Calculated properties

- C8H6Br2O4 in P21/c: r2SCAN+rVV10 2p-projected electron count per C site in the occupied bands 2.4, band center ε_2p − E_VBM of occupied C states -5.79 eV, 1s-projected electron count per H site in the occupied bands 0.7, band center ε_1s − E_VBM of occupied H states -5.45 eV, 2p-projected electron count per O site in the occupied bands 4.3, band center ε_2p − E_VBM of occupied O states -4.38 eV